## 21R-Ba7Ca2Mn5O20
r2SCAN+U results
elastic constant (C11): 161 GPa
elastic constant (C12): 62.2 GPa
elastic constant (C13): 53.2 GPa
elastic constant (C33): 201 GPa
elastic constant (C44): 38.7 GPa
elastic constant (C14): -2.5 GPa

## scheelite RbRuO4, 99Ru Mössbauer parameters
DFT-r2SCAN results
isomer shift against Ru metal (Ru): 0.77 mm/s
quadrupole coupling (Ru): -1.03 mm/s
field gradient Vzz (Ru): -13.3 ×10²¹ V/m²
field gradient's asymmetry (Ru): 0.00

## NbRu2Al in Fm-3m, +1.5% biaxial strain in the (001) plane, other dimensions held
PET-OMat-S (machine-learned potential) results
lowest optical phonon at the zone centre (negative if imaginary): 181.6 cm⁻¹

## K2CAs2 in C2/m
LAK results
hole mass (harmonic mean over directions): 1.201 m_e

## CrAmS3 in Pnma
DFT-r2SCAN results
resistivity times mean free path along worst axis: 92.1 ×10⁻¹⁶ Ω m²
spin polarisation of current: 71 %

## Fm-3m Au(100) on F-43m GaSb(100), fit 4
r2SCAN+rVV10 results
shortest distance across: 2.48 Å

## FeOF in Pmn2_1
r2SCAN+U results
mean phonon frequency (Fe): 257 cm-1
mean phonon frequency (O): 466 cm-1
mean phonon frequency (F): 273 cm-1

## Cs2Th2SnTe6 in C2/m, 119Sn Mössbauer parameters
r2SCAN+rVV10 results
isomer shift against CaSnO3 or SnO2 (Sn): 3.74 mm/s
quadrupole splitting (Sn): 0.23 mm/s
field gradient Vzz (Sn): -2.80 ×10²¹ V/m²
field gradient's asymmetry (Sn): 0.24